Co1 Tc1 (space group P4/mmm) / rSCAN / cell volume (Z = 1) 24.01 Å³ / volume per atom 12.00 Å³
Co4 Fe1 Pd1 (space group P3m1) / DFT (PBEsol) / cell volume (Z = 1) 68.12 Å³
AuAlS2 (space group P2/c) / DFT (PBEsol) / cell volume 147.3 Å³ / number of atoms in the cell 8
Co1 Rh1 W2 (space group Pmm2) / r2SCAN+rVV10 / cell volume (Z = 1) 54.79 Å³ / volume per atom 13.70 Å³
Au1 Ge1 Lu1 (space group P6₃mc) / MACE-MPA-0 (machine-learned potential) / cell volume 121.4 Å³ / number of formula units Z 2 / volume per atom 20.24 Å³
I6 In1 Y1 (space group C2) / HSE06+D3 / cell volume 694.1 Å³ / number of atoms in the cell 16
Li3 Na1 Se2 (space group Cmme) / PET-OMat-S (machine-learned potential) / cell volume 699.4 Å³ / number of formula units Z 4
Al2 As2 Ga1 In1 Sb2 (space group Pm) / PET-OMAD-S (machine-learned potential) / cell volume 216.6 Å³ / number of atoms in the cell 8 / volume per atom 27.08 Å³
Mg3Cd2O5 (space group P21/m) / DFT (r2SCAN) / cell volume 216.8 Å³ / number of atoms in the cell 20
cubic TiLaO₃ (space group Pm-3m) / DFT (PBEsol) / cell volume 59.64 Å³ / number of formula units Z 1
C₁₄H₁₀Hg₂S₂ (space group P-1) / r2SCAN+rVV10 / cell volume 666.4 Å³ / number of atoms in the cell 56
Ag2 P2 Si1 (space group I-42d) / DFT (r2SCAN) / cell volume (Z = 4) 376.0 Å³
K2 Mg1 S2 Se2 Sn1 (space group P-42₁m) / DFT (PBEsol) / cell volume 412.6 Å³ / number of formula units Z 2
elemental selenium (Se) (space group C2/m) / r2SCAN+D4 / cell volume 135.0 Å³ / number of atoms in the cell 6
silver astatide (AgAt) (space group F-43m) / DFT (r2SCAN) / cell volume 309.2 Å³ / number of formula units Z 4 / volume per atom 38.65 Å³
Cd2SiO4 (space group I4/mmm) / MACE-MPA-0 (machine-learned potential) / cell volume 151.9 Å³ / number of atoms in the cell 14
Hg1 Ni1 Si2 Y1 (space group I-4m2) / DFT (LDA) / cell volume 164.3 Å³ / number of atoms in the cell 10 / volume per atom 16.43 Å³
Li2NbV4Mo7N16 (space group Amm2) / DFT (r2SCAN) / cell volume (60 atoms) 582.0 Å³
barium diazide (Ba(N₃)₂) (space group P2₁/m) / DFT (r2SCAN) / cell volume 227.5 Å³ / number of atoms in the cell 14 / volume per atom 16.25 Å³
Al1 Cu1 Se4 Zn2 (space group I-4) / DFT (r2SCAN) / cell volume 354.1 Å³ / number of atoms in the cell 16
Al1 Co7 Mo3 Nb2 (space group R3m) / DFT (PBEsol) / cell volume (hexagonal axes) 489.1 Å³ / number of formula units Z 3
Cr1 Cs2 I6 In1 (space group Fm-3m) / DFT (r2SCAN) / cell volume (Z = 4) 1711 Å³ / volume per atom 42.78 Å³
B2SbAs (space group P-4m2) / PBEsol+D3(BJ) / cell volume 60.88 Å³ / number of formula units Z 1 / volume per atom 15.22 Å³
Fe3 In2 Si4 (space group Cmcm) / DFT (r2SCAN) / cell volume (36 atoms) 495.8 Å³